BaSO4 (space group Pnma) by HSE06+D3 => conventional cell volume 339.6 Å³, number of formula units Z 4
PrZn₃MnN₄ (space group I4/m) by r²SCAN => unit cell volume 889.2 Å³, number of atoms in the cell 72
Sc₆As₂S (space group C2/m) by r²SCAN+rVV10 => conventional cell volume 362.3 Å³, number of formula units Z 2
Nb₂ZrC₃ (space group P3̄m1) by PBE => unit cell volume 70.53 Å³, number of atoms in the cell 6, volume per atom 11.76 Å³